[r2SCAN+rVV10 shifted to the HSE06 gap] C9H12N4O3 [P-1]: onset of direct absorption at 1 per μm = 5.22 eV, calculated onset above band gap = 0.03 eV, onset of direct absorption at 10 per μm = 5.27 eV, direct absorption at 589 nm = 0.00 per μm, efficiency of an ideal solar cell 0.5 μm thick by direct absorption = 0.0 %
[r²SCAN] Co2La2Mg3 [C2/m]: formation energy = 0.00 eV/atom
[r2SCAN+rVV10] C22H19CuN3O5S [P1]: quadrupole coupling size (S) = 1.49 MHz, highest NQR line (S) = 0.782 MHz
[PBEsol+DMFT at 600 K with a fixed double counting, paramagnetic] AlNiP4Si2 [I-42m], double counting: fixed, bands: pbesol, kelvin: 600: paramagnet's gap by DMFT = 0.0 eV, mass enhancement by DMFT = 1.43, electronic heat capacity coefficient γ by DMFT, per formula unit = 12.8 mJ/(mol K²), paramagnet's largest lasting local moment along one axis by DMFT = 0.24 μB, largest instantaneous local moment along one axis by DMFT = 0.99 μB
[PBEsol] BeHg2Te3 [P3m1]: volume = 30.2 Å³/atom
[r²SCAN] Ti7MoN8 [Fm-3m]: bulk modulus = 305 GPa
[r²SCAN] ZnNi5Se8 [F-43m] (remark: metallic, and in good metals electrons carry most of the heat): bulk over shear modulus = 2.75, longitudinal sound speed = 4.39 km/s, transverse sound speed = 2.17 km/s, mean sound speed = 2.44 km/s, Debye temperature = 274 K, minimum lattice thermal conductivity = 0.69 W/(m K)
[r2SCAN+rVV10] Au (111)/ThO2 (110) (fluorite structure) stack (remark: this method failed a lab check: a work of adhesion's change between two substrates): work of separation = 0.850 J/m², work of adhesion (at most twice the metal's surface energy) = 0.850 J/m², contact angle = 108 degrees
[r²SCAN] Ag2AlInPd2Ti2 [P-4m2]: field gradient Vzz (Pd) = 3.39 ×10²¹ V/m², field gradient's asymmetry (Pd) = 0.58, quadrupole coupling size (Pd) = 54.1 MHz, highest NQR line (Pd) = 15.4 MHz, field gradient Vzz (Ag) = -1.22 ×10²¹ V/m², field gradient's asymmetry (Ag) = 0.05
[r²SCAN] HfPt4Sb4Zr2 [I-42m]: calculated least direct gap with spin-orbit coupling = 1.49 eV
[r²SCAN] PdSnTi2 [P4/mmm]: bulk modulus = 135 GPa
[r²SCAN] AuInLa4 [P2_1/m]: resistivity times mean free path along worst axis = 32.0 ×10⁻¹⁶ Ω m²
[r²SCAN] GeScV [P4/nmm]: volume = 17.0 Å³/atom
[r²SCAN] BaGa2Te4 [Cccm]: volume = 36.1 Å³/atom
[revPBE+D3] MgCr2O4 [Cmcm]: isotropic shear modulus = 101 GPa, isotropic Young's modulus = 257 GPa, isotropic Poisson's ratio = 0.276, elastic constant C11 = 347 GPa, elastic constant C12 = 114 GPa, elastic constant C13 = 72.1 GPa
[r²SCAN] GaPd4Pt4 [I4/mmm]: states at the Fermi level per eV per atom of its element (Pd 4d) = 0.97, states at the Fermi level per eV per atom of its element (Pt 5d) = 1.13, states at the Fermi level per eV per atom of its element (Ga 4s) = 0.12, states at the Fermi level per eV per atom of its element (Ga 4p) = 0.16
[r2SCAN+U+rVV10] Br3FrMn [P6_3/mmc]: distance to the next valence band of its spin = 0.00 eV
[HSE06 + SOC] α-BeH2, CB electrons: Seebeck coefficient at 600 K (doping 1e+18 per cm³) = -556 μV/K, Seebeck coefficient at 600 K (doping 1e+19 per cm³) = -360 μV/K, Seebeck coefficient at 600 K (doping 1e+20 per cm³) = -177 μV/K, Seebeck coefficient at 600 K (doping 1e+21 per cm³) = -85 μV/K
[r2SCAN+rVV10] CuTe2Zr [P2_1/m]: states at the Fermi level per eV per atom of its element (Cu 3d) = 0.051, states at the Fermi level per eV per atom of its element (Zr 4d) = 1.00, states at the Fermi level per eV per atom of its element (Te 5s) = 0.005, states at the Fermi level per eV per atom of its element (Te 5p) = 0.13
[r²SCAN] Ga2O4Sr [Ama2], F(O) (site 1 of 3), 1 out of 24: substitution energy = 1.20 eV
[r2SCAN+rVV10] C10H12AgAsF6N4 [C2/c]: mean Bader basin volume (Ag) = 23.4 Å³, mean Bader basin volume (C) = 10.0 Å³, mean Bader basin volume (As) = 5.0 Å³, mean Bader basin volume (N) = 13.9 Å³, mean Bader basin volume (H) = 5.2 Å³, mean Bader basin volume (F) = 14.7 Å³
[r²SCAN] Ba2Bi2Mg [Cmc2_1]: lowest optical phonon at the zone centre (negative if imaginary) = 41.28 cm⁻¹, mean lattice thermal conductivity at 300 K = 1.373 W/(m K), mean lattice thermal conductivity at 300 K with a single isotope of each element = 1.378 W/(m K)
[r2SCAN+rVV10] Li2AgSb [F-43m]: shear modulus = 25 GPa, Young's modulus = 65 GPa
[HSE06] C15H15AsMoO3Si [P-1]: calculated band gap = 2.74 eV
[r2SCAN+U] Cl6Cs2NpTl [Pmmn]: mean Bader charge (Cs) = 0.90 e, mean Bader charge (Tl) = 0.77 e, mean Bader charge (Np) = 2.09 e, mean Bader charge (Cl) = -0.78 e
[r²SCAN] La2Rh3GeSi4 [P-4m2]: resistivity times mean free path along worst axis = 61.1 ×10⁻¹⁶ Ω m²
[MACE-MPA-0 (machine-learned potential)] HgMgP4Sn2 [I-4], -0.8% [001] uniaxial strain: lowest optical phonon at the zone centre (negative if imaginary) = 43.37 cm⁻¹
[HSE06] Ga3Al2As4Sb [R3m]: calculated band gap = 0.68 eV
[LDA] SSe2TeZr2 [Cm], -1.5% [010] uniaxial strain: density of states within about 0.2 eV of the Fermi level = 0.135 states/eV per atom
[r2SCAN+rVV10] kesterite Ag2S4SnZn: calculated least direct gap = 0.93 eV
[r2SCAN with HSE06 band edges] Al8As7Sb [F-43m], Mg(Al), site multiplicity 16, Wyckoff letter e, coordinates 0.13 0.13 0.13 (remark: further charges may be stable): transition level above valence band (0/-1) = 0.46 eV, transition level below conduction band (0/-1) = 1.19 eV
[r²SCAN] Au5Mo [Cmmm] (remark: not the ground state): volume = 17.6 Å³/atom